Within PET-OMAD-S (machine-learned potential), ordered In0.5Al0.5P0.5As0.5 (space group No. 160) (2 GPa) is found to have a volume per atom of 23.4 A^3/atom.

Within LDA, Cs2Mg2PBi (space group No. 99) is found to have a volume per atom of 31.1 A^3/atom.